DFT results

tetragonal FeRh2Al3 [P4/mmm] / PBEsol+DMFT / γ 8.490 mJ/(mol K²)
tetragonal Co4PtAl5 [P4/mmm], (110) surface, film thickness 4.0 Å / PBEsol+DMFT / γ 56.10 mJ/(mol K²)
hexagonal Mg6RuIn2 [P-62m] / PBEsol+DMFT / γ 10.593 mJ/(mol K²)
C40 VSi2 [P6422] / PBEsol+DMFT / γ 6.930 mJ/(mol K²) [measured: Sommerfeld coefficient 6.06 mJ/(mol K²) (low-temperature specific heat)]
hexagonal TiCoSi [P-62m] / PBEsol+DMFT / γ 7.485 mJ/(mol K²)
Fe, (0001)-oriented film, t ≈ 8 Å, outermost Fe atoms replaced with Ag / PBEsol+DMFT / γ 6.352 mJ/(mol K²)
tetragonal Ti2MnCdC [P4/mmm] / PBEsol+DMFT / γ 13.650 mJ/(mol K²)
Ti3TaC2N2 [R-3m], +2.25% biaxial strain in the (10-10) plane / PBEsol+DMFT / γ 7.472 mJ/(mol K²)
monoclinic FePtSe4 [P21/c] / PBEsol+DMFT / γ 13.944 mJ/(mol K²)
tetragonal BaNiSn3 [I4mm], -1% (001) biaxial strain / PBEsol+DMFT / γ 4.460 mJ/(mol K²)
Co2Cu2Al [I4/mmm] / PBEsol+DMFT / γ 27.625 mJ/(mol K²)
cubic Fe9Se8 [Fm-3m] / PBEsol+DMFT / γ 546.7 mJ/(mol K²)
CoFe [C2/m], -1.5% biaxial strain in the (001) plane / PBEsol+DMFT / γ 13.126 mJ/(mol K²)
orthorhombic Ta2NbCN2 [Imm2] / PBEsol+DMFT / γ 3.066 mJ/(mol K²)
cubic VPd3 [Pm-3m], +1.6% (111) biaxial strain / PBEsol+DMFT (remark: not the ground state) / γ 76.64 mJ/(mol K²)
tetragonal HfCo4As2 [P42/mnm], (100) surface, film thickness 10.4 Å / PBEsol+DMFT / γ 67.970 mJ/(mol K²)